DFT results

Calculations on C3H8N4O2S in P21/c with r²SCAN+rVV10 shifted to the HSE06 gap yield a refractive index n (λ → ∞) of 1.72, an ε_∞ of 2.96, a n(589 nm) of 1.76, a birefringence in the long-wavelength limit of 0.270, a birefringence at 589 nm of 0.305 and a V-number of 25.

With r²SCAN+rVV10 shifted to the HSE06 gap, we obtain for GaCl2 in Pnna a refractive index n (λ → ∞) of 1.88, an ε_∞ of 3.55, a n(589 nm) of 1.93, a birefringence in the long-wavelength limit of 0.033, a birefringence at 589 nm of 0.037 and a V-number of 26.

With r²SCAN+U+rVV10 shifted to the HSE06 gap, we obtain for VBr3 in P-1 a refractive index n (λ → ∞) of 2.12, an ε_∞ of 4.50, a n(589 nm) of 2.27, a birefringence in the long-wavelength limit of 0.205, a birefringence at 589 nm of 0.304 and a direct absorption edge (α = 1 μm⁻¹) of 2.47 eV.

Calculations on C4H6FN3Zn in I-42d with r²SCAN+rVV10 shifted to the HSE06 gap yield a refractive index n (λ → ∞) of 1.64, an ε_∞ of 2.69, a n(589 nm) of 1.66, a birefringence in the long-wavelength limit of 0.017, a birefringence at 589 nm of 0.017 and a V-number of 47.

With r²SCAN shifted to the HSE06 gap, we obtain for Ba2OF2 in P4_2/mcm a refractive index n (λ → ∞) of 1.65, an ε_∞ of 2.73, a n(589 nm) of 1.69, a birefringence in the long-wavelength limit of 0.027, a birefringence at 589 nm of 0.031 and a V-number of 22.

Calculations on C16H39NaO6Si3 in R3 with r²SCAN+rVV10 shifted to the HSE06 gap yield a refractive index n (λ → ∞) of 1.59, an ε_∞ of 2.52, a n(589 nm) of 1.60, a birefringence in the long-wavelength limit of 0.016, a birefringence at 589 nm of 0.018 and a V-number of 52.

Calculations on C14H32B2MnO18 in P-1 with r²SCAN+rVV10 shifted to the HSE06 gap yield a refractive index n (λ → ∞) of 1.61, an ε_∞ of 2.59, a n(589 nm) of 1.63, a birefringence in the long-wavelength limit of 0.236, a birefringence at 589 nm of 0.261 and a V-number of 36.

Calculations on Ce2CdN2Te2 in P42/nmc with r²SCAN shifted to the HSE06 gap yield a refractive index n (λ → ∞) of 3.31, an ε_∞ of 10.9, a n(589 nm) of 3.91, a birefringence in the long-wavelength limit of 0.153, a birefringence at 589 nm of 0.018 and a direct absorption edge (α = 1 μm⁻¹) of 1.33 eV.

Calculations on CrMnSbF6 in C2/c with r²SCAN+U shifted to the HSE06 gap yield a refractive index n (λ → ∞) of 1.66, an ε_∞ of 2.75, a n(589 nm) of 1.73, a birefringence in the long-wavelength limit of 0.095, a birefringence at 589 nm of 0.111 and a direct absorption edge (α = 1 μm⁻¹) of 2.38 eV.

Calculations on Li2Rb2SeS in P4mm with r²SCAN+rVV10 shifted to the HSE06 gap yield a refractive index n (λ → ∞) of 1.95, an ε_∞ of 3.81, a n(589 nm) of 2.02, a birefringence in the long-wavelength limit of 0.008, a birefringence at 589 nm of 0.010 and a V-number of 18.

With r²SCAN+U shifted to the HSE06 gap, we obtain for Mn4Mg3O7 in Immm a refractive index n (λ → ∞) of 1.94, an ε_∞ of 3.74, a n(589 nm) of 1.98, a birefringence in the long-wavelength limit of 0.008, a birefringence at 589 nm of 0.009 and a V-number of 33.

With r²SCAN+rVV10 shifted to the HSE06 gap, we obtain for MgCl2·6H2O in C2/m a refractive index n (λ → ∞) of 1.53, an ε_∞ of 2.35, a n(589 nm) of 1.55, a birefringence in the long-wavelength limit of 0.037, a birefringence at 589 nm of 0.038 and a V-number of 59. Experiment gives it a refractive index of 1.495 (bischofite, at 589 nm) and a size of the birefringence of 0.034 (bischofite, at 589 nm).

With r²SCAN shifted to the HSE06 gap, we obtain for SnAg2EuS4 in I222 a refractive index n (λ → ∞) of 2.60, an ε_∞ of 6.76, a n(589 nm) of 2.68, a birefringence in the long-wavelength limit of 0.196, a birefringence at 589 nm of 0.214 and a direct absorption edge (α = 1 μm⁻¹) of 1.60 eV.

Calculations on FeAl2P3O12 in P1 with r²SCAN+U shifted to the HSE06 gap yield a refractive index n (λ → ∞) of 1.52, an ε_∞ of 2.32, a n(589 nm) of 1.54, a birefringence in the long-wavelength limit of 0.015, a birefringence at 589 nm of 0.017 and a V-number of 40.

Calculations on Bi2CaSe4 in Cmcm with r²SCAN+rVV10 shifted to the HSE06 gap yield a refractive index n (λ → ∞) of 3.63, an ε_∞ of 13.2, a n(589 nm) of 5.00, a birefringence in the long-wavelength limit of 0.275, a birefringence at 589 nm of 1.110 and a direct absorption edge (α = 1 μm⁻¹) of 1.55 eV.

With r²SCAN shifted to the HSE06 gap, we obtain for Zr2CuNaF11 in P-1 a refractive index n (λ → ∞) of 1.45, an ε_∞ of 2.10, a n(589 nm) of 1.46, a birefringence in the long-wavelength limit of 0.033, a birefringence at 589 nm of 0.034 and a V-number of 93.

With r²SCAN shifted to the HSE06 gap+SOC, we obtain for K2ZnPo2 in Ibam a refractive index n (λ → ∞) of 2.50, an ε_∞ of 6.26, a n(589 nm) of 2.90, a birefringence in the long-wavelength limit of 0.187, a birefringence at 589 nm of 0.296 and a direct absorption edge (α = 1 μm⁻¹) of 1.50 eV.

Calculations on VCrMgS4 in Imma with r²SCAN shifted to the HSE06 gap yield a refractive index n (λ → ∞) of 2.69, an ε_∞ of 7.23, a n(589 nm) of 2.73, a birefringence in the long-wavelength limit of 0.315, a birefringence at 589 nm of 0.328 and a direct absorption edge (α = 1 μm⁻¹) of 1.74 eV.

Calculations on PaY2Li2S6 in C2/m with r²SCAN shifted to the HSE06 gap yield a refractive index n (λ → ∞) of 2.29, an ε_∞ of 5.25, a n(589 nm) of 2.46, a birefringence in the long-wavelength limit of 0.179, a birefringence at 589 nm of 0.389 and a direct absorption edge (α = 1 μm⁻¹) of 1.81 eV.

Calculations on Y2DyLi3S6 in C2/m with r²SCAN shifted to the HSE06 gap yield a refractive index n (λ → ∞) of 2.31, an ε_∞ of 5.35, a n(589 nm) of 2.43, a birefringence in the long-wavelength limit of 0.089, a birefringence at 589 nm of 0.108 and a V-number of 15.

Calculations on TcBr3 in Pmmn with r²SCAN+rVV10 shifted to the HSE06 gap yield a refractive index n (λ → ∞) of 2.54, an ε_∞ of 6.43, a n(589 nm) of 2.37, a birefringence in the long-wavelength limit of 0.684, a birefringence at 589 nm of 0.425 and a direct absorption edge (α = 1 μm⁻¹) of 1.54 eV.

Calculations on NaZn2HP2O8 in P-1 with r²SCAN shifted to the HSE06 gap yield a refractive index n (λ → ∞) of 1.55, an ε_∞ of 2.41, a n(589 nm) of 1.56, a birefringence in the long-wavelength limit of 0.024, a birefringence at 589 nm of 0.024 and a V-number of 73.

Calculations on BiLaO3 in R3c with r²SCAN shifted to the HSE06 gap+SOC yield a refractive index n (λ → ∞) of 2.25, an ε_∞ of 5.07, a n(589 nm) of 2.35, a birefringence in the long-wavelength limit of 0.044, a birefringence at 589 nm of 0.057 and a V-number of 17.

With r²SCAN+rVV10 shifted to the HSE06 gap, we obtain for PbCs2IBrCl2 in I4mm a refractive index n (λ → ∞) of 1.88, an ε_∞ of 3.52, a n(589 nm) of 1.95, a birefringence in the long-wavelength limit of 0.063, a birefringence at 589 nm of 0.066 and a V-number of 14.